r2SCAN+U+rVV10 gives triclinic LiTl2MnI6 (P-1, #2) a theoretical whole band gap of the insulating spin of 3.03 eV.